| crystal | symmetry | theory | unscreened plasma frequency [eV] | rms electron group velocity at EF [×10⁵ m/s] | bulk resistivity × electron mean free path [×10⁻¹⁶ Ω m²] | ħω_p,min [eV] | largest principal value of ωp [eV] | best-axis ρλ [×10⁻¹⁶ Ω m²] |
|---|---|---|---|---|---|---|---|---|
| La5RuAg2 | Pbam | r2SCAN | 2.23 | 2.51 | 26.6 | 1.92 | 2.67 | 19.2 |